r²SCAN+U predicts that CoF6Ru in R-3 has an electrons per atom (filled shells, Co 3d) of 7.1, a band centre from the valence band top (filled shells, Co 3d) of -3.12 eV, an electrons per atom (filled shells, Ru 4d) of 5.6, a band centre from the valence band top (filled shells, Ru 4d) of -3.94 eV, an electrons per atom (filled shells, F 2p) of 5.6 and a band centre from the valence band top (filled shells, F 2p) of -5.03 eV.

DFT-r2SCAN predicts that Ca2Pt2In3Sn in Cm has an electrons per atom (filled shells, Pt 5d) of 9.1, a band centre from the Fermi level (filled shells, Pt 5d) of -3.43 eV, an electrons per atom (filled shells, In 5s) of 1.2, a band centre from the Fermi level (filled shells, In 5s) of -5.82 eV, an electrons per atom (filled shells, In 5p) of 2.4 and a band centre from the Fermi level (filled shells, In 5p) of -2.98 eV.